First-principles data

formula & space group & theory & result \\
\hline
YbNiSn & Pnma & r2SCAN+rVV10 & total magnetic moment 0.00 μB/formula unit \\
Mn2CoPd9 & P4/mmm & r²SCAN & total magnetization 12.84 μB per formula unit \\